Task: estimate the r2SCAN, quasi-harmonic to first order, at constant pressure, with the electrons' part, if any result for MgNiP [Pnma].
Answer: constant-pressure heat capacity Cp at 300 K computed with the r2SCAN functional 70.2 J/(mol K)

Q: What does r2SCAN, quasi-harmonic to first order, at constant pressure, with the electrons' part, if any give for antiperovskite InSc3C?
A: The constant-pressure heat capacity Cp at 300 K computed with the r2SCAN functional is 110.0 J/(mol K).

Q: What does r2SCAN, quasi-harmonic to first order, at constant pressure, with the electrons' part, if any give for Na2PtCuAl4Ge2 [I4/mmm]?
A: The constant-pressure heat capacity Cp at 300 K computed with the r2SCAN functional is 237 J/(mol K).

When TiN (Fm-3m) is measured, the heat capacity is 8.9 cal/(mol K) (298 K).
Task: estimate the r2SCAN, quasi-harmonic to first order, at constant pressure, with the electrons' part, if any result for rock-salt TiN [Fm-3m].
Answer: constant-pressure heat capacity Cp at 300 K computed with the r2SCAN functional 37.8 J/(mol K)

Q: What does r2SCAN, quasi-harmonic to first order, at constant pressure, with the electrons' part, if any give for AlGaMgO4 [P4_122, no. 91]?
A: The constant-pressure heat capacity Cp at 300 K computed with the r2SCAN functional is 121.1 J/(mol K).

Q: What does r2SCAN+rVV10, quasi-harmonic to first order, at constant pressure, with the electrons' part, if any give for CuDyBaTe3 [Cmcm, no. 63]?
A: The constant-pressure heat capacity Cp at 300 K computed with the r2SCAN functional is 149.4 J/(mol K).

Measurements on Be2SiO4 (phenakite, R-3) find a heat capacity of 93.5 J/(mol K) (298.15 K).
Q: What does r2SCAN, quasi-harmonic to first order, at constant pressure, with the electrons' part, if any give for Be2SiO4 [Pc, no. 7]?
A: The constant-pressure heat capacity Cp at 300 K computed with the r2SCAN functional is 95.9 J/(mol K).

Task: estimate the r2SCAN+rVV10, quasi-harmonic to first order, at constant pressure, with the electrons' part, if any result for BiIn16As15 [I-43m, no. 217].
Answer: constant-pressure heat capacity Cp at 300 K computed with the r2SCAN functional 765 J/(mol K)

Q: What does r2SCAN, quasi-harmonic to first order, at constant pressure, with the electrons' part, if any give for SmCuIn2 [Cmcm]?
A: The constant-pressure heat capacity Cp at 300 K computed with the r2SCAN functional is 101.2 J/(mol K).

Task: estimate the r2SCAN, quasi-harmonic to first order, at constant pressure, with the electrons' part, if any result for Nd3Ba3NaSi6O20 [Ama2, no. 40].
Answer: constant-pressure heat capacity Cp at 300 K computed with the r2SCAN functional 591 J/(mol K)

Q: What does r2SCAN, quasi-harmonic to first order, at constant pressure, with the electrons' part, if any give for Fe2Ni3 [C2/m]?
A: The constant-pressure heat capacity Cp at 300 K computed with the r2SCAN functional is 120.0 J/(mol K).

Task: estimate the r2SCAN, quasi-harmonic to first order, at constant pressure, with the electrons' part, if any result for Ti6Ni7Al16 [Fm-3m].
Answer: constant-pressure heat capacity Cp at 300 K computed with the r2SCAN functional 647 J/(mol K)